Q: What does Boltzmann equation in r²SCAN, with Al's mass set to 69.7 give for CuAu-ordered In0.5Al0.5As in P-4m2, #115 (temperature: 300, mass of: Al, mass: 69.7)?
A: The Tr(κph)/3 at T = 300 K from the phonon Boltzmann equation at the r2SCAN level, with one atomic species assigned a different mass is 22.20 W/mK, the r2SCAN Boltzmann-transport lattice thermal conductivity κl along the best-conducting direction at 300 K after mass substitution on one element is 23.69 W/mK, the minimum over directions of the lattice thermal conductivity κl at 300 K from r2SCAN Boltzmann transport with mass substitution on one element is 19.21 W/mK, the lattice thermal conductivity anisotropy κ_max/κ_min at 300 K with one element's mass changed (BTE, r2SCAN) is 1.23, the isotopically pure average lattice thermal conductivity at 300 K (r2SCAN, BTE, one element's mass changed) is 22.22 W/mK and the r²SCAN BTE mode-averaged phonon linewidth normalized by frequency at 300 K with mass substitution on one element is 0.66 %.